DFT results

Q: What does r²SCAN+rVV10 give for amorphous Ge7Se68S25 (remark: a learned potential made the glass; this method failed its lab check; its conductivities tend to be low)?
A: The thermal conductivity (Allen-Feldman, 300 K) is 0.127 W/m-K and the thermal diffusivity a (T = 300 K) is 0.0992 mm²/s.

Q: What does r2SCAN meta-GGA give for Zr2Fe2Zn in Immm?
A: The ⟨q_Bader⟩(Zr) is 1.30 e, the ⟨q_Bader⟩(Fe) is -1.04 e and the ⟨q_Bader⟩(Zn) is -0.51 e.

Q: What does r2SCAN meta-GGA give for Mg8Al3 in P-1?
A: The shear modulus is 21.0 GPa, the Young's modulus E is 54.8 GPa, the Poisson's ratio is 0.30, the crystal density is 1.97 g/cm^3, the B is 46.5 GPa and the A_U is 0.33.

Task: estimate the HSEsol result for KNaPH in P3m1 ([11-20] axis strained uniaxially by +3%).
Answer: computed direct gap E_g,dir 1.962 eV and hole effective mass (harmonic mean over directions) 1.088 m0

Q: What does r²SCAN+rVV10 give for TcClF3 in P2_1/c?
A: The crystal density is 3.91 g/cm^3, the decomposition energy (negative if stable) is 36 meV/atom and the E_coh is 4.14 eV/atom.

Task: estimate the OFR2 result for Ir2NiCuAl2 in P4mm ([110] axis strained uniaxially by -3.6%).
Answer: computed E_g 0.0 eV

Task: estimate the r2SCAN meta-GGA result for TaPd3Zn2 in P4/mmm.
Answer: shear modulus 69.3 GPa, Young's modulus E 184 GPa, Poisson's ratio 0.33, crystal density 11.9 g/cm^3, B 179 GPa and A_U 1.0

Q: What does r2SCAN meta-GGA give for SrCa4InAl5 in P-6m2?
A: The elastic tensor component C11 is 80.4 GPa, the elastic tensor component C12 is 25.1 GPa, the elastic tensor component C13 is 19.9 GPa, the elastic tensor component C33 is 84.6 GPa and the elastic tensor component C44 is 18.5 GPa.

Q: What does PBEsol+DMFT give for Ba2CoAuN in P4/mmm (-1% biaxial strain in the (001) plane)?
A: The long-time d-shell moment in the paramagnet (maximum over sites) is 1.073 μ_B, the maximum instantaneous local moment of a d shell is 1.788 μ_B and the ratio of the quasiparticle effective mass to the band mass is 2.784.

Task: estimate the r2SCAN meta-GGA result for MgZn5 in Cmmm.
Answer: real part ε_1 of the complex permittivity for 633 nm light -32 and imaginary relative permittivity (2nk) at 633 nm 11

Q: What does r²SCAN+rVV10 give for CuPO3 in Pbcm?
A: The E_hull is 154 meV/atom, the E_coh is 4.90 eV/atom and the crystal density is 3.74 g/cm^3.

Task: estimate the r2SCAN meta-GGA result for the (101) face of LaCoB4 in Pbam.
Answer: specific surface energy 1.7 J/m^2

Q: What does HSE06 hybrid DFT give for the (311) face of half-Heusler TaCoSn (Co termination above Ta, from the bulk band edges)?
A: The E_vac − E_VBM is 4.6 eV.

Q: What does rMS-RPBEl give for the (110) surface of TiPdZn2 in F-43m (4.3 Å film) (remark: doubtful: it includes the strain energy of another functional's geometry)?
A: The specific surface energy is 1.5 J/m^2.

Task: estimate the r²SCAN+U result for BaCr(PO4)2 in C2/m.
Answer: occupation n_2p per O atom 5.0 and O 2p-band center vs. VBM (occupied states) -3.19 eV

Q: What does r²SCAN+U give for AgMnAs2O7 in C2?
A: The electron DOS mass m_de is 2.7 m0, the effective DOS N_c (T = 300 K) is 1.1e+20 cm^-3, the gap to the next-higher conduction band in the same spin channel is 1.74 eV, the effective mass (holes) is 2.5 m0, the m*_DOS,h is 4.3 m0 and the valence band effective density of states N_v at 300 K is 2.3e+20 cm^-3.

Task: estimate the r²SCAN+rVV10 result for Pnma Pt2Ge3(100) on Fm-3m Cu(100).
Answer: work of separation 2.53 J/m^2, minimum distance across the interface d_min 2.41 Å and interfacial contact potential -0.00596 eV

Q: What does r2SCAN meta-GGA give for Cu2Cd2O5 in C2/c?
A: The formation enthalpy is -0.9 eV/atom.

Q: What does HSE06 hybrid DFT give for V on La's site in amorphous La2O3 (remark: this method missed its lab check; a learned potential made the glass)?
A: The site-to-site standard deviation of the vertical transition level (+2 → +1) relative to the valence band maximum is 0.13 eV, the site-to-site standard deviation of the vertical transition level (+1 → +2) relative to the valence band maximum is 0.17 eV, the site-to-site standard deviation of the vertical transition level (+1 → 0) relative to the valence band maximum is 0.11 eV, the site-to-site standard deviation of the vertical transition level (0 → +1) relative to the valence band maximum is 0.12 eV and the site-to-site standard deviation of the vertical transition level (-1 → 0) relative to the valence band maximum is 0.26 eV.

Q: What does HSE06 hybrid DFT give for KRbTeSe in P3m1?
A: The computed direct gap E_g,dir is 1.910 eV.

Q: What does r²SCAN+rVV10 with HSE06 band edges give for tetragonal HfO2 (100)/MgPdF6 (01-12)?
A: The E_v(HfO2) - E_v(MgPdF6) is 2.54 eV and the E_c(HfO2) - E_c(MgPdF6) is 4.61 eV.

Q: What does r²SCAN+U give for Co5SbO8 in C2/c?
A: The B is 165 GPa.

Task: estimate the r²SCAN+rVV10 result for Cu2SiS3 (010) on top of CuGaS2 (110).
Answer: work of separation 1.39 J/m^2, minimum distance across the interface d_min 2.21 Å and dipole-induced potential shift at the interface 0.417 eV

Q: What does DFT (PBEsol) give for the (100) surface of CePd2Si2 in I4/mmm (8.3 Å film)?
A: The spin polarization P close to the Fermi level is 52.95 % and the maximum spin magnetic moment on a single atom is 0.879 μ_B.

Task: estimate the BEEF-vdW result for Zr5TaSi4 in P4/m ((001)-plane biaxial strain: -1.2%).
Answer: electronic density of states near the Fermi level (within about 0.2 eV) 0.625 states/eV per atom

Task: estimate the r2SCAN meta-GGA result for a neutral arsenic monovacancy (site 4 of 4) in Ga2AlAs2Sb in Pm (24 atoms per supercell).
Answer: mean outward displacement of first-shell atoms from the defect site -0.134 Å and maximum host-atom displacement 0.836 Å

Task: estimate the r2SCAN meta-GGA result for SrTa4O8 in Pmm2.
Answer: principal plasma energy ratio ħω_p,mid/ħω_p,max 0.84, solar absorption efficiency of a flat surface 71 %, −ε′/ε″ (555 nm) 0.00, spectral reflectance at 555 nm 15 % and polarization contrast in reflectance at 555 nm 8 points

Q: What does r2SCAN meta-GGA give for HfMn4In in F-43m?
A: The real part ε_1 of the complex permittivity for 633 nm light is -1.6 and the imaginary relative permittivity (2nk) at 633 nm is 25.

Task: estimate the HSE06 hybrid DFT result for the (010) face of BaIr2Sn2 in Fddd (d_slab = 11.5 Å).
Answer: electronic density of states near the Fermi level (within about 0.2 eV) 0.368 states/eV per atom

Task: estimate the r²SCAN+rVV10 result for ordered Sn0.4Si0.5Ge0.1 in Imm2.
Answer: formation enthalpy 0.1 eV/atom

Task: estimate the SevenNet-0 (machine-learned potential) result for CeAg2Cd in Fm-3m (on the lattice of CeAg2In).
Answer: lowest ω_opt(Γ) (< 0 if imaginary) 69.97 cm^-1

Q: What does r2SCAN meta-GGA give for LiHoS2 in R-3m (remark: 4f levels left out)?
A: The E_hull is 0.0 meV/atom and the crystal density is 4.87 g/cm^3.